DFT results

Calculations on BaHfZn4 (P6/mmm) with DFT (r2SCAN) yield a plasma frequency of 3.61 eV, an RMS Fermi velocity of 4.34 ×10⁵ m/s, a product of electrical resistivity ρ and carrier mean free path λ of 18.3 ×10⁻¹⁶ Ω m², a smallest principal plasma frequency of 1.84 eV, a largest intraband plasma frequency of 4.23 eV and a resistivity × MFP along the best axis of 14.0 ×10⁻¹⁶ Ω m².